First-principles data

At the HSE06 level, cubic TiBa2TeO6 in Fm-3m shows a theoretical band gap of 2.45 eV.